crystal; space group; functional; volume of the conventional unit cell (8 atoms) [Å³]
HInO2; No. 31; MACE-MPA-0 (machine-learned potential); 83.58